CaPdGe in P21/c / HSE06 hybrid DFT / volume of the conventional unit cell (12 atoms) 248.6 Å³
Sn3Si5 in R3m / GFN1-xTB (tight binding) / volume of the conventional unit cell (hexagonal axes) 617.2 Å³ / number of formula units Z 3 / volume per atom 25.72 Å³